DFT results

Calculations on LiRuNiGa in F-43m with r2SCAN yield a conventional cell volume (Z = 4) of 193.3 Å³. With r²SCAN+U, we obtain for Ti2TaO6 in C2/m a cell volume V (18 atoms) of 192.6 Å³. Calculations on Janus SnSSe in P3m1 with LDA yield a unit cell volume of 69.04 Å³ and a number of atoms in the cell of 3. Calculations on Mo4GaC2P in P-6m2 with r2SCAN yield a volume of the unit cell (8 atoms) of 104.7 Å³. Calculations on Nd4Si2O7S3 in I41/amd with r2SCAN yield a unit cell volume of 2033 Å³ and a number of formula units Z of 8. Calculations on LiCrSe2 in P-3m1 with r2SCAN yield a unit-cell volume of 73.83 Å³ and a number of atoms in the cell of 4. With BEEF-vdW, we obtain for Mg3LaY2Ag3 in Amm2 a conventional cell volume of 450.3 Å³ and a number of formula units Z of 2. Calculations on Cu2Au5Zn in I4/mmm with r2SCAN yield a unit cell volume of 251.4 Å³ and a number of atoms in the cell of 16. Calculations on SrNiGa6 in P4/mmm with r2SCAN yield a unit-cell volume of 146.2 Å³ and a number of formula units Z of 1. With PET-MAD-S 1.6 (machine-learned potential), we obtain for fluorite-type PtAl2 a unit-cell volume (12 atoms) of 206.9 Å³. With SevenNet-l3i5 (machine-learned potential), we obtain for Hf2N2S in I4/mmm a volume of the conventional unit cell of 201.0 Å³, a number of atoms in the cell of 10 and a volume per atom of 20.10 Å³. With PET-OMat-S (machine-learned potential), we obtain for Ti4MnCo3 in P4/mmm a cell volume V (8 atoms) of 105.3 Å³. With r2SCAN, we obtain for Mg2In3MnS8 in R-3m a unit cell volume (hexagonal axes) of 912.4 Å³, a number of formula units Z of 3 and a volume per atom of 21.72 Å³. With r2SCAN, we obtain for Cu8Be in I4/mmm a unit cell volume of 198.5 Å³, a number of formula units Z of 2 and a volume per atom of 11.03 Å³. Calculations on Ag3PtAu4Al8 in P1 with HSE06 yield a unit cell volume (16 atoms) of 270.2 Å³. Calculations on cubic VN with PBE0 yield a cell volume V of 73.20 Å³ and a number of atoms in the cell of 8. Calculations on YInGaAlAs4 in Pm with LDA yield a volume of the conventional unit cell (Z = 1) of 206.6 Å³. Calculations on ScGaO3 in R3m with r2SCAN yield a volume of the unit cell (hexagonal axes, 15 atoms) of 165.2 Å³. Calculations on BiPtS3 in P-1 with r²SCAN+rVV10 yield a unit-cell volume (10 atoms) of 213.3 Å³. With PBE, we obtain for Zr4Nb2C3N3 in Pm a conventional cell volume of 145.9 Å³ and a number of atoms in the cell of 12. Calculations on ZrNiSi2 in Pmc21 with MACE-MPA-0 (machine-learned potential) yield a cell volume V of 119.7 Å³ and a number of atoms in the cell of 8. Calculations on SbSeI in Pnma with r²SCAN+rVV10 yield a unit cell volume of 384.0 Å³, a number of formula units Z of 4 and a volume per atom of 32.00 Å³. Calculations on ZrCu3Be2 in P6/mmm with r2SCAN yield a volume of the unit cell (Z = 1) of 73.56 Å³. Calculations on FeNi in Pm-3m with EAM (force field) yield a unit cell volume of 21.66 Å³, a number of atoms in the cell of 2 and a volume per atom of 10.83 Å³. Calculations on N2SeS2O2 in C2/c with rev-vdW-DF2 yield a volume of the unit cell (28 atoms) of 490.0 Å³. Calculations on NiMn3S4 in Fmm2 with r²SCAN+rVV10 yield a unit-cell volume of 634.9 Å³, a number of atoms in the cell of 32 and a volume per atom of 19.84 Å³. With HISS, we obtain for Mg2PtAl in P63/mmc a cell volume (Z = 2) of 141.0 Å³ and a volume per atom of 17.63 Å³. Calculations on MgSb2F12 in C2 with r²SCAN+rVV10 yield a volume of the conventional unit cell (30 atoms) of 377.7 Å³ and a volume per atom of 12.59 Å³. With BLYP, we obtain for Ti3Co2RuSi3 in Amm2 a cell volume of 251.0 Å³ and a number of formula units Z of 2. Calculations on ICl in Cmcm with rVV10 (remark: doubtful: it relaxed to a cell whose proportions differ from the given one's by over 8%) yield a cell volume (Z = 4) of 270.1 Å³. Calculations on CaCuO2 in I41/amd with r²SCAN+U yield a unit cell volume of 386.6 Å³ and a number of formula units Z of 8. With r2SCAN, we obtain for Ca4Pd in Pm-3m a cell volume V (Z = 1) of 184.0 Å³ and a volume per atom of 36.79 Å³.